DFT results

Formula, Space group, Method, Result
Li2ZnSn2, I41/amd, r2SCAN, Li–Zn nearest-neighbor distance 2.72 Å; Zn–Sn nearest-neighbor distance 2.72 Å
La₈Ga₂Ge, C2/m, r2SCAN, La–Ge nearest-neighbor distance 3.11 Å; La–Ga nearest-neighbor distance 3.22 Å
indium metal (In), I4₁/acd, r2SCAN, smallest indium–indium separation d_min 3.04 Å
NaTlRuBr6, C2, r²SCAN+rVV10, Ru–Br nearest-neighbor distance 2.49 Å; Na–Br nearest-neighbor distance 2.87 Å; Tl–Br nearest-neighbor distance 3.19 Å
Ra₂FeWO₆, I4/mmm, r²SCAN+U, W–O nearest-neighbor distance 1.93 Å; Fe–O nearest-neighbor distance 2.07 Å; Ra–O nearest-neighbor distance 2.92 Å
D-type dithulium trisulfide, -, r2SCAN, Tm–S nearest-neighbor distance 2.59 Å
Eu₃BeO₅, Pnma, r2SCAN, Be–O nearest-neighbor distance 1.60 Å; Eu–O nearest-neighbor distance 2.34 Å
ThHg₂Cd, Fm3̄m, r2SCAN, Hg–Cd nearest-neighbor distance 3.17 Å; Th–Hg nearest-neighbor distance 3.17 Å
Hf₃Ni₇As₄, C2/m, r2SCAN, Ni–As nearest-neighbor distance 2.33 Å; Hf–Ni nearest-neighbor distance 2.65 Å; Hf–As nearest-neighbor distance 2.74 Å
Ti₃Au₂Al, P4/mmm, r2SCAN, Ti–Al nearest-neighbor distance 2.84 Å; Ti–Au nearest-neighbor distance 2.86 Å
Pd₉PtAl₂, P4/mmm, r2SCAN, Pd–Al nearest-neighbor distance 2.70 Å; smallest palladium–palladium separation d_min 2.71 Å; Pd–Pt nearest-neighbor distance 2.76 Å
K₂Ca₃F₈, C2/m, r2SCAN, Ca–F nearest-neighbor distance 2.22 Å; K–F nearest-neighbor distance 2.61 Å
La₂NiScO₆, P2₁/c, r²SCAN+U, Ni–O nearest-neighbor distance 1.90 Å; Sc–O nearest-neighbor distance 2.06 Å; La–O nearest-neighbor distance 2.36 Å
C6H8Cl2N4O8, P21/c, r²SCAN+rVV10, H–N nearest-neighbor distance 1.02 Å; C–H nearest-neighbor distance 1.08 Å; smallest carbon–carbon separation d_min 1.40 Å; O–Cl nearest-neighbor distance 1.44 Å
CaIr₄Ge₂, P4₂/mnm, r2SCAN, Ir–Ge nearest-neighbor distance 2.50 Å; Ca–Ge nearest-neighbor distance 2.99 Å
Na₂V₃SeS₆, Amm2, r2SCAN, V–S nearest-neighbor distance 2.37 Å; Se–S nearest-neighbor distance 2.49 Å; Na–Se nearest-neighbor distance 2.83 Å